First-principles data

pyrochlore In2Ge2O7, n-type carriers
functional: HSE06+SOC
Seebeck coefficient at room temperature and a carrier concentration of 1e+18 cm⁻³: -311 μV/K
Seebeck coefficient at room temperature and a carrier concentration of 1e+19 cm⁻³: -133 μV/K
Seebeck coefficient at room temperature and a carrier concentration of 1e+20 cm⁻³: -35 μV/K

Al2Ge2O7 (No. 15), holes
functional: r²SCAN+SOC
remark: The holes are so heavy that they may hop rather than move in bands, which the calculation assumes
Seebeck coefficient at room temperature and a carrier concentration of 1e+18 cm⁻³: 723 μV/K
Seebeck coefficient at room temperature and a carrier concentration of 1e+19 cm⁻³: 525 μV/K
Seebeck coefficient at room temperature and a carrier concentration of 1e+20 cm⁻³: 328 μV/K
Seebeck coefficient at room temperature and a carrier concentration of 1e+21 cm⁻³: 144 μV/K

Ba3Ti2O7 (No. 42), n-type carriers
functional: r²SCAN+SOC
Seebeck coefficient at room temperature and a carrier concentration of 1e+18 cm⁻³: -599 μV/K
Seebeck coefficient at room temperature and a carrier concentration of 1e+19 cm⁻³: -402 μV/K
Seebeck coefficient at room temperature and a carrier concentration of 1e+20 cm⁻³: -210 μV/K
Seebeck coefficient at room temperature and a carrier concentration of 1e+21 cm⁻³: -48 μV/K

BaCdAsF (No. 129), n-type carriers
functional: HSE06+SOC
Seebeck coefficient at room temperature and a carrier concentration of 1e+18 cm⁻³: -359 μV/K
Seebeck coefficient at room temperature and a carrier concentration of 1e+19 cm⁻³: -175 μV/K
Seebeck coefficient at room temperature and a carrier concentration of 1e+20 cm⁻³: -56 μV/K

LiMg2RuH7 (No. 194), n-type carriers
functional: HSE06+SOC
Seebeck coefficient at room temperature and a carrier concentration of 1e+18 cm⁻³: -581 μV/K
Seebeck coefficient at room temperature and a carrier concentration of 1e+19 cm⁻³: -384 μV/K
Seebeck coefficient at room temperature and a carrier concentration of 1e+20 cm⁻³: -193 μV/K
Seebeck coefficient at room temperature and a carrier concentration of 1e+21 cm⁻³: -62 μV/K

NbBr4 (No. 12), holes
functional: r²SCAN+SOC
remark: The undoped crystal's own electrons and holes change the coefficient by 10 μV/K or more up to 10¹⁸ per cm³ at 600 K and up to 10¹⁹ at 900 K, and the second set's often at heavier doping and lower temperature too. Those values, of which some even have their sign reversed, hang on the gap, and on giving electrons and holes the same relaxation time. r2SCAN usually makes a gap too narrow. HSE06 gives these bands a gap of 1.75 eV; The holes are so heavy that they may hop rather than move in bands, which the calculation assumes
Seebeck coefficient at room temperature and a carrier concentration of 1e+18 cm⁻³: 767 μV/K
Seebeck coefficient at room temperature and a carrier concentration of 1e+19 cm⁻³: 569 μV/K
Seebeck coefficient at room temperature and a carrier concentration of 1e+20 cm⁻³: 370 μV/K
Seebeck coefficient at room temperature and a carrier concentration of 1e+21 cm⁻³: 161 μV/K

RuAsP (No. 31), holes
functional: r²SCAN+SOC
remark: The undoped crystal's own electrons and holes change the coefficient by 10 μV/K or more up to 10¹⁹ per cm³ at 600 K and up to 10²⁰ at 900 K, and the second set's often at heavier doping and lower temperature too. Those values hang on the gap, and on giving electrons and holes the same relaxation time. r2SCAN usually makes a gap too narrow. HSE06 gives these bands a gap of 0.95 eV
Seebeck coefficient at room temperature and a carrier concentration of 1e+18 cm⁻³: 528 μV/K
Seebeck coefficient at room temperature and a carrier concentration of 1e+19 cm⁻³: 335 μV/K
Seebeck coefficient at room temperature and a carrier concentration of 1e+20 cm⁻³: 174 μV/K
Seebeck coefficient at room temperature and a carrier concentration of 1e+21 cm⁻³: 78 μV/K

ordered CdTe0.5Se0.5 (No. 115), n-type carriers
functional: r²SCAN+SOC
Seebeck coefficient at room temperature and a carrier concentration of 1e+18 cm⁻³: -194 μV/K
Seebeck coefficient at room temperature and a carrier concentration of 1e+19 cm⁻³: -64 μV/K